At the r²SCAN+U level, triclinic Co1 Mn1 O6 Ti2 [#1] shows a volume of the unit cell (20 atoms) of 213.0 Å³.

At the r²SCAN+D3(BJ) level, tetragonal YOF [#129] shows a volume of the unit cell (Z = 2) of 79.42 Å³.

According to HSE06, orthorhombic O6 Pb1 Ta1 Tl1 Zr1 [#40] has a volume of the unit cell of 558.0 Å³ and a number of atoms in the cell of 40.

At the GFN1-xTB (tight binding) level, monoclinic Al4 As3 P1 [#8] shows a volume of the unit cell of 344.5 Å³ and a number of formula units Z of 2.

According to rVV10, orthorhombic Co1 Pt1 Si2 [#26] has a volume of the unit cell (Z = 2) of 110.5 Å³.

According to r²SCAN, orthorhombic La3 Si1 Sn1 [#65] has a volume of the unit cell of 624.4 Å³, a number of formula units Z of 4 and a volume per atom of 31.22 Å³.

At the r²SCAN+U level, triclinic As1 Cu2 O4 [#2] shows a volume of the unit cell (Z = 4) of 353.1 Å³.

According to r²SCANh, orthorhombic Ca1 H4 O2 Y2 [#44] has a volume of the unit cell of 225.5 Å³ and a number of formula units Z of 2.

According to OFR2, orthorhombic Pb1 S1 Se3 Zn3 [#25] has a volume of the unit cell of 196.8 Å³ and a number of formula units Z of 1.

According to r²SCAN+rVV10, orthorhombic Ba1 O1 S1 Zn1 [#63] has a volume of the unit cell of 307.4 Å³ and a number of formula units Z of 4.

According to BEEF-vdW, trigonal Ga1 Ge1 Sb1 Se1 [#156] has a volume of the unit cell of 121.2 Å³ and a number of formula units Z of 1.

At the HSE06+D3 level, triclinic Al2 Br4 I2 Sn1 [#1] shows a volume of the unit cell of 343.4 Å³, a number of formula units Z of 1 and a volume per atom of 38.16 Å³.

At the r²SCAN level, rhombohedral Ta3 V2 [#166] shows a volume of the unit cell (hexagonal axes) of 243.0 Å³ and a number of formula units Z of 3.

According to PBEsol, cubic Ca6 S6 Se2 Zr1 [#225] has a volume of the unit cell (60 atoms) of 1455 Å³ and a volume per atom of 24.24 Å³.

According to PBE+D3(BJ), SnCSi2Te8 [P3m1] has a volume of the unit cell of 645.0 Å³ and a number of atoms in the cell of 12.

According to r²SCAN+rVV10, rhombohedral Sb1 Sn1 Te1 [#166] has a volume of the unit cell (hexagonal axes) of 589.5 Å³ and a number of atoms in the cell of 18.

At the r²SCAN level, cubic Ag1 Al1 Pt1 Rh1 [#216] shows a volume of the unit cell of 241.5 Å³ and a number of atoms in the cell of 16.

At the AM05 level, monoclinic As2 Ca1 [#11] shows a volume of the unit cell (6 atoms) of 135.0 Å³.

According to r²SCAN, tetragonal Al2 Ni1 Ru1 [#123] has a volume of the unit cell (Z = 1) of 50.33 Å³.

At the PBEsol level, monoclinic C2 Li1 Se2 [#12] shows a volume of the unit cell of 406.3 Å³, a number of formula units Z of 4 and a volume per atom of 20.31 Å³.

At the PET-OMat-S (machine-learned potential) level, rhombohedral Bi3 Pd2 Ru1 [#167] shows a volume of the unit cell (hexagonal axes, Z = 6) of 807.2 Å³.

According to r²SCAN, monoclinic Al2 Cr3 Ge4 [#5] has a volume of the unit cell of 252.2 Å³ and a number of atoms in the cell of 18.

According to HSE06, tetragonal S2 Se1 Te1 Zn4 [#82] has a volume of the unit cell of 364.2 Å³ and a number of formula units Z of 2.

According to LDA, monoclinic S4 Sn1 Zr1 [#12] has a volume of the unit cell of 256.4 Å³, a number of formula units Z of 2 and a volume per atom of 21.37 Å³.

According to r²SCAN, LiCoO2 [Fd-3m] has a volume of the unit cell (Z = 16) of 506.2 Å³ and a volume per atom of 7.910 Å³.

According to r²SCAN+rVV10, orthorhombic Nd2 P1 Si1 [#63] has a volume of the unit cell of 401.0 Å³ and a number of atoms in the cell of 16.

According to HSE06, monoclinic Ba1 Li1 Se3 Y1 [#11] has a volume of the unit cell (12 atoms) of 331.9 Å³.

At the r²SCAN level, trigonal Ba1 I1 O6 Tl1 [#163] shows a volume of the unit cell of 301.5 Å³ and a number of atoms in the cell of 18.

According to PBE+D3(BJ), rhombohedral Ag1 F1 Lu1 N1 [#160] has a volume of the unit cell (hexagonal axes, Z = 3) of 179.4 Å³.

According to vdW-DF2, triclinic Hf2 S3 Se3 Ti1 [#1] has a volume of the unit cell (Z = 1) of 227.9 Å³ and a volume per atom of 25.32 Å³.

According to r²SCAN, orthorhombic Ge1 P2 [#26] has a volume of the unit cell (12 atoms) of 282.5 Å³.

According to r²SCAN+rVV10, orthorhombic C3H7NO2 [#19] has a volume of the unit cell (52 atoms) of 417.6 Å³.